Computed values

Q: What does r2SCAN + spin-orbit coupling give for negative charge carriers (e⁻) in C2 Co1 La1 [Cc, #9] (remark: The undoped crystal's own electrons and holes change the coefficient by 10 μV/K or more up to 10²⁰ per cm³ at 300 K, up to 10²¹ at 600 K and up to 10²¹ at 900 K, and the second set's often at heavier doping and lower temperature too. Those values hang on the gap, and on giving electrons and holes the same relaxation time. r2SCAN usually makes a gap too narrow. HSE06 gives these bands a gap of 0.31 eV)?
A: The maximum power factor per unit relaxation time (PF/τ) for Seebeck magnitudes ≥ 100 μV/K at 300 K is 17 ×10¹⁰ W/(m K² s).

Q: What does r2SCAN+rVV10 with HSE06 band edges give for cubic CsF(100) on top of monoclinic MgWO4(010)?
A: The valence band step from MgWO4 to CsF is -0.75 eV and the conduction band step from MgWO4 to CsF is 1.78 eV.

Task: estimate the r2SCAN + spin-orbit coupling result for Cl1 In1 S4 Sb2 [C2/m, #12].
Answer: Seebeck coefficient along the most conductive principal axis at 900 K without doping -743 μV/K, zero-doping Seebeck coefficient at 900 K in the second most conductive principal direction -41 μV/K and zero-doping Seebeck coefficient at 900 K in the third most conductive principal direction -181 μV/K

Task: estimate the r²SCAN result for Cu1 Np1 O8 Pb2 [C2/m, #12].
Answer: n-type DOS effective mass 1.7 m0, conduction-band effective DOS at 300 K 5.8e+19 cm^-3, separation between the lowest conduction band and the next one of the same spin 0.47 eV, effective mass of a hole (m*h) 3.3 m0, mdh* 4.8 m0 and hole effective density of states (Nv) at 300 K 2.6e+20 cm^-3

Task: estimate the r²SCAN result for Au1 Pd1 Zr4 [P4/mmm, #123].
Answer: V/N 20.6 Å^3/atom

Task: estimate the r2SCAN shifted to the HSE06 gap result for Pm2MgTiO6 [P21/c].
Answer: RI (long-wavelength limit) 2.08, high-frequency relative permittivity 4.32, n at 589 nm 2.12, Δn (long-wavelength limit) 0.037, birefringence value (Δn) at λ = 589 nm 0.040 and Abbe no. 34

Q: What does OFR2 give for MoAsP [Pca21] (2 + 2 superlattice)?
A: The mean density of states in a window of roughly ±0.4 eV centred on EF is 0.248 states/eV per atom.

Q: What does r2SCAN+rVV10 with HSE06 band edges give for cubic SrSe(100) on top of cubic ZnSe(110)?
A: The valence band step from ZnSe to SrSe is 0.0596 eV and the conduction band step from ZnSe to SrSe is 0.658 eV.

Task: estimate the r2SCAN+rVV10 result for amorphous Ge25In20As6Se49 (remark: a learned potential made the glass; this method failed its lab check; its conductivities tend to be low).
Answer: vibrational thermal conductivity at 600 K in the Allen–Feldman model 0.211 W/mK

Task: estimate the r2SCAN+rVV10 result for Ba2 Np1 Sc1 Se6 [P21/c, #14].
Answer: heat of formation -1.92 eV per atom

Task: estimate the r2SCAN+rVV10 with HSE06 band edges result for an AlOCl/GaS heterobilayer.
Answer: conduction band step from GaS to AlOCl 2.11 eV

Q: What does r²SCAN give for Ir2 Sc1 [P63/mmc, #194]?
A: The resistivity × MFP, worst axis is 52.2 ×10⁻¹⁶ Ω m².

Q: What does r2SCAN+rVV10 give for S1 Te2 Y6 [C2/m, #12]?
A: The Y 4d electron count per atom (filled states) is 2.2, the DOS-weighted average of E − EF over occupied Y 4d states is -1.80 eV, the Te 5s electron count per atom (filled states) is 1.6, the DOS-weighted average of E − EF over occupied Te 5s states is -12.65 eV, the Te 5p electron count per atom (filled states) is 4.4 and the DOS-weighted average of E − EF over occupied Te 5p states is -4.44 eV.

Q: What does r2SCAN with HSE06 band edges give for the interface between NbO and 4H-SiC(0001) (remark: this method failed its lab check)?
A: The n-type SBH is 1.02 eV and the p-type SBH is 2.12 eV.

Q: What does r²SCAN give for Cu5Si2 [Cmcm]?
A: The interband part of Im ε(ω) at a photon energy of 3 eV is 11 and the interband part of Im ε(ω) at a photon energy of 5 eV is 7.4.

Task: estimate the r2SCAN+U result for Ni1 O6 Pu1 Zn1 [C2/c, #15].
Answer: ΔE_hull 217 meV/atom and mass density 7.62 g/cc

Q: What does r²SCAN give for a self-trapped hole (STH) in O9 Ta2 Te2 [P21/c, #14]?
A: The self-trapping energy is 0.71 eV, the level position above the VBM is 1.81 eV, the distortion energy E_dist is 1.10 eV and the hopping energy barrier E_hop is 0.30 eV.

Q: What does SCAN+rVV10 give for TiPd2Co [P4/mmm]?
A: The net spin moment is 0.21 μB/atom.

Q: What does PBEsol give for Al1 In1 S3 [Cc, #9]?
A: The heat of formation is -0.79 eV per atom.

Q: What does r2SCAN with HSE06 band edges give for Al on Si's site in LiAlSi2O6 [C2/c]?
A: The (+1/0) donor level above the valence band is 0.05 eV, the (+1/0) donor level below the conduction band is 7.49 eV, the (0/−1) acceptor level above the valence band is 1.51 eV and the (0/−1) acceptor level below the conduction band is 6.03 eV.

Task: estimate the HSE06 result for Fr3 O8 Rb2 [C2/m, #12].
Answer: calculated bandgap 0.00 eV

Task: estimate the derived from AMSET without the carriers' screening of phonons (r2SCAN's bands fitted to HSE06's, with spin-orbit coupling), and from the phonons' Boltzmann equation (r2SCAN) result for Mg1 O3 Sn2 [Pnma, #62].
Answer: peak p-type ZT at 600 K with the lattice thermal conductivity scaled from 300 K 0.109

Task: estimate the r2SCAN+rVV10 result for Ni5SnTe2 [I4/mmm].
Answer: interband part of Im ε(ω) at a photon energy of 3 eV 5.6 and interband part of Im ε(ω) at a photon energy of 5 eV 6.6

Task: estimate the r2SCAN+U and HSE06 result for Mn2ZrF8 [I-4].
Answer: elastic constant C11 99.7 GPa, elastic constant C12 53.7 GPa, elastic constant C13 50.6 GPa, elastic constant C33 148 GPa, elastic constant C44 36.5 GPa and elastic constant C66 55.3 GPa

Task: estimate the PBEsol result for Ni1 Pd4 Pt4 [I4/mmm, #139].
Answer: Poisson's ratio (Voigt–Reuss–Hill average) 0.362, polycrystalline P-wave velocity 4.548 km s⁻¹, polycrystalline transverse sound velocity 2.113 km s⁻¹ and Debye temperature from elastic wave velocities 291.5 K

Task: estimate the r2SCAN shifted to the HSE06 gap result for LaF3 [P63cm].
Answer: photon energy at which the direct absorption coefficient reaches 1 μm⁻¹ 9.93 eV, calculated E_onset − Eg 0.15 eV, photon energy at which the direct absorption coefficient reaches 10 μm⁻¹ 10.06 eV, 589 nm absorption coefficient due to k-conserving transitions 0.00 per μm and ideal PCE at 0.5 μm absorber thickness (direct transitions only) 0.0 %

Task: estimate the HSE06 result for N incorporated on the O sublattice (NO) (2-fold site) in potassium lithium sulfate [P63, #173] (1 out of 24).
Answer: calculated largest gap near EF 4.111 eV, calculated energy gap between occupied and unoccupied states 1.945 eV, cell spin magnetic moment 1 μB and maximum atom-resolved spin moment 0.535 μB

Task: estimate the r²SCAN result for K2 Np1 O6 Pa1 [Fm-3m, #225].
Answer: ΔE_hull 19 meV/atom, E_coh 6.12 eV per atom, mass density 6.63 g/cc and E_form (SOC) -3.196 eV per atom

Task: estimate the HSE06+D3(BJ) result for C5H4Br2OS2 [C2/c] (at 2 GPa).
Answer: calculated bandgap 3.40 eV

Q: What does r²SCAN give for K2 O4 Pb1 Sr1 [P2/m, #10]?
A: The O 2p electron count per atom (filled states) is 5.1 and the occupied O 2p band center relative to the valence band maximum is -0.97 eV.

Task: estimate the r2SCAN+U shifted to the HSE06 gap result for Sr5Ca3Mn3Ti5O24 [P1].
Answer: calculated E_onset − Eg 0.30 eV, photon energy at which the direct absorption coefficient reaches 10 μm⁻¹ 3.03 eV, 589 nm absorption coefficient due to k-conserving transitions 0.00 per μm and ideal PCE at 0.5 μm absorber thickness (direct transitions only) 10.1 %

Q: What does r2SCAN+rVV10 give for the 121Sb Mössbauer spectrum of C12H14Cl8N2Sb2 [P-1]?
A: The Sb isomer shift relative to InSb is -7.82 mm/s, the quadrupole coupling eQV_zz at the Sb site is 6.24 mm/s, the zz component of the Sb electric-field-gradient tensor in its principal axis system is -14.2 ×10²¹ V/m² and the quadrupole asymmetry parameter for antimony is 0.16.